DFT results

When Y5Si4 in P41212, tetragonal is calculated with r2SCAN, the N(EF) is 0.79 per eV per atom. We ran r2SCAN on Ba5In2Ga in Pbam, orthorhombic and found that its N(EF) is 0.73 per eV per atom. We ran r2SCAN on Y2Co2SiC in Immm and found that its N(EF) is 0.18 per eV per atom. We ran r2SCAN on Sr2Ag9Zn6 in P6/mmm, hexagonal and found that its N(EF) is 0.32 per eV per atom. When Hf2FeCo in Fm-3m, cubic is calculated with r2SCAN, the N(EF) is 0.43 per eV per atom. When Ho2NiGe6 in Amm2, orthorhombic is calculated with r2SCAN, the N(EF) is 0.21 per eV per atom. We ran r2SCAN on Sc4CoGa in C2/c, monoclinic and found that its N(EF) is 0.77 per eV per atom. We ran r2SCAN on ScSb2 in Pnma and found that its N(EF) is 0.47 per eV per atom. When HfPtAl2 in Cmcm is calculated with r2SCAN, the N(EF) is 0.31 per eV per atom. We ran r2SCAN on SrIr4Si3 in P4/mmm, tetragonal and found that its N(EF) is 0.35 per eV per atom. We ran r2SCAN on SrY3V4O16 in P-4m2 and found that its N(EF) is 0.33 per eV per atom. We ran r2SCAN+U on BaCeTi2O5 in P4/mmm and found that its N(EF) is 0.28 per eV per atom. We ran r2SCAN on ZrRh in Cmcm, orthorhombic and found that its N(EF) is 0.39 per eV per atom. We ran r2SCAN+rVV10 on Nb3Se2S4 in P3m1, trigonal and found that its N(EF) is 0.39 per eV per atom. We ran r2SCAN on SrLa5In3 in P-62m and found that its N(EF) is 0.43 per eV per atom. When Ba2GaAl2 in C2/m is calculated with r2SCAN, the N(EF) is 0.60 per eV per atom. We ran r2SCAN on Nb5Te in Cmmm and found that its N(EF) is 0.62 per eV per atom. We ran r2SCAN on Sc4Ga2S in C2/m, monoclinic and found that its N(EF) is 0.74 per eV per atom. When SrYCuSi3 in Fmmm, orthorhombic is calculated with r2SCAN, the N(EF) is 0.39 per eV per atom. When Ni3C in P6322, hexagonal is calculated with r2SCAN, the N(EF) is 0.59 per eV per atom. When Ir3Te4Se2 in C2/m is calculated with r2SCAN, the N(EF) is 0.20 per eV per atom. When FeCuAl2 in P4/mmm, tetragonal is calculated with r2SCAN, the N(EF) is 0.44 per eV per atom. We ran r2SCAN on Zr2MnAg in P4/mmm, tetragonal and found that its N(EF) is 0.65 per eV per atom. We ran r2SCAN on MnRu5Ga6 in Immm, orthorhombic and found that its N(EF) is 0.27 per eV per atom. We ran r2SCAN on ZrP2 in P4/nmm, tetragonal and found that its N(EF) is 0.32 per eV per atom. When CaCu5-type YNi5 is calculated with r2SCAN, the N(EF) is 0.72 per eV per atom. We ran r2SCAN on MgCoIn2 in Imm2, orthorhombic and found that its N(EF) is 0.46 per eV per atom. When V2MnCoIr2Ga2 in P-4m2, tetragonal is calculated with r2SCAN, the N(EF) is 0.50 per eV per atom. We ran r2SCAN on MgAu2Al in P4/mmm, tetragonal and found that its N(EF) is 0.24 per eV per atom. When Pt5AgZn4 in P4/mmm is calculated with r2SCAN, the N(EF) is 0.25 per eV per atom. When YMg11Al in C2/m is calculated with r2SCAN, the N(EF) is 0.35 per eV per atom. When Y3Zn2Al7 in R-3m, rhombohedral is calculated with r2SCAN, the N(EF) is 0.29 per eV per atom.